Simulation summary

Task: estimate the r2SCAN+rVV10 result for IrPCl2 (P3m1).
Answer: V$_{zz}$(P) 8.23 ×10²¹ V/m² and EFG asymmetry (P) 0.00